compound & symmetry & functional & remark & result \\
\hline
W$_2$V$_2$CN$_3$ & Pm, #6 & PET-MAD-S 1.6 (machine-learned potential) & - & unit cell volume 76.17 Å³; number of formula units Z 1 \\
Sn6SiGeO16 & Immm & rigid-ion Morse (force field) & - & unit cell volume 534.6 Å³; number of atoms in the cell 48 \\
C$_{18}$H$_4$F$_{10}$O$_6$ & Aea2, #41 & r2SCAN+rVV10 & - & unit cell volume (152 atoms) 1696 Å³ \\
Al3NSb2 & P3m1 & DFT-PBE & - & unit cell volume (6 atoms) 137.8 Å³ \\
Ba$_2$Rh$_3$IrO$_{12}$ & R3m, #160 & DFT (r2SCAN) & - & unit cell volume (hexagonal axes, 54 atoms) 749.5 Å³ \\
Mg$_2$Ge$_2$PAs$_3$ & C2, #5 & MACE-MPA-0+D3(BJ) (machine-learned potential) & - & unit cell volume 380.4 Å³; number of formula units Z 2 \\
MgGa$_2$O$_4$ & R3m, #160 & DFT-PBE & - & unit cell volume (hexagonal axes, 42 atoms) 448.8 Å³; volume per atom 10.69 Å³ \\
PbGeTi2O6 & P4/mmm & DFT-PBEsol & - & unit cell volume (Z = 1) 116.7 Å³; volume per atom 11.67 Å³ \\
Zr$_3$Ge$_2$ & P4/mbm, #127 & DFT-PBEsol & - & unit cell volume (10 atoms) 189.1 Å³ \\
Tl$_3$TaO$_4$ & Imm2, #44 & DFT (r2SCAN) & - & unit cell volume 343.5 Å³; number of formula units Z 2 \\
PuPt3 & Pm-3m & DFT (r2SCAN) & - & unit cell volume (Z = 1) 70.88 Å³ \\
Sc$_3$B & Pnma, #62 & DFT (r2SCAN) & - & unit cell volume 304.5 Å³; number of formula units Z 4 \\
stannite Cu2CdSnSe4 & I-42m & r2SCAN+rVV10 & - & unit cell volume 386.9 Å³; number of atoms in the cell 16; volume per atom 24.18 Å³ \\
ilmenite-type ZnSnO3 & R-3 & DFT (r2SCAN) & - & unit cell volume (hexagonal axes) 341.9 Å³; number of atoms in the cell 30; volume per atom 11.40 Å³ \\
Ni$_4$Tl$_2$As$_3$ & R3m, #160 & DFT (r2SCAN) & - & unit cell volume (hexagonal axes, Z = 3) 456.6 Å³ \\
La$_2$Ni$_8$SiGe & Immm, #71 & SevenNet-0 (machine-learned potential) & - & unit cell volume (24 atoms) 351.5 Å³; volume per atom 14.64 Å³ \\
Sr$_2$Pt$_4$AgSb$_3$ & P$\bar{4}$m2, #115 & OFR2 & - & unit cell volume (Z = 1) 223.7 Å³ \\
Mn3FeSe4F4 & P3m1 & rev-vdW-DF2 & - & unit cell volume 205.1 Å³; number of formula units Z 1 \\
YNi$_4$PSe$_4$ & P3, #143 & r2SCAN+rVV10 & - & unit cell volume 1514 Å³; number of atoms in the cell 80 \\
Al$_3$Te$_4$ & Fd$\bar{3}$m, #227 & MACE-MPA-0 (machine-learned potential) & - & unit cell volume (Z = 8) 1584 Å³ \\
Sc$_2$PCl$_2$ & P$\bar{3}$m1, #164 & DFT (r2SCAN) & - & unit cell volume (5 atoms) 110.1 Å³ \\
Pt$_2$CoNiAl$_6$ & Pm, #6 & PET-OMat-S (machine-learned potential) & - & unit cell volume 150.7 Å³; number of atoms in the cell 10 \\
HfSn2S6 & P-31m & r2SCAN+rVV10 & - & unit cell volume 208.7 Å³; number of atoms in the cell 9; volume per atom 23.19 Å³ \\
Au$_2$CuGa & P4/mmm, #123 & DFT (r2SCAN) & - & unit cell volume (4 atoms) 61.84 Å³; volume per atom 15.46 Å³ \\
RbNS$_3$ & R3m, #160 & hybrid DFT (HSE06) & doubtful: it relaxed to a cell whose proportions differ from the given one's by over 8% & unit cell volume (hexagonal axes, Z = 3) 443.2 Å³ \\
SrGe$_2$Bi & P4/mmm, #123 & hybrid DFT (HSE06) & - & unit cell volume 102.4 Å³; number of formula units Z 1 \\
CuGa & Pnma & DFT (r2SCAN) & - & unit cell volume 112.2 Å³; number of atoms in the cell 8 \\
Hf$_2$ZrTiS$_8$ & Pm, #6 & vdW-DF & - & unit cell volume 285.8 Å³; number of atoms in the cell 12 \\
In$_3$Ga$_2$Al$_2$Sb$_7$ & R3m, #160 & DFT-PBEsol & - & unit cell volume (hexagonal axes, 42 atoms) 1313 Å³ \\
LiScO2 & R-3m & SevenNet-l3i5+D3(BJ) (machine-learned potential) & - & unit cell volume (hexagonal axes) 148.3 Å³; number of atoms in the cell 12; volume per atom 12.36 Å³ \\
Ag2Pt3Cu3 & R-3m & PET-OMat-S (machine-learned potential) & - & unit cell volume (hexagonal axes) 356.1 Å³; number of atoms in the cell 24 \\
LaCu$_2$Zn$_3$ & P6/mmm, #191 & SevenNet-l3i5 (machine-learned potential) & - & unit cell volume (Z = 1) 103.8 Å³ \\